DFT results

## TiHf2VO8 (space group C222, orthorhombic), (100) biaxial strain, ε = -2%
OFR2 results
density of states within about 0.4 eV of the Fermi level: 0.180 states/eV per atom
spin polarisation near the Fermi level: 96.20 %
largest spin moment on one atom: 0.939 μB

## CaNb2Ir2 (space group I4/mmm, tetragonal), neutral vacancy on the niobium sublattice
r2SCAN meta-GGA results
change of the net moment by a vacancy: 0.00 μB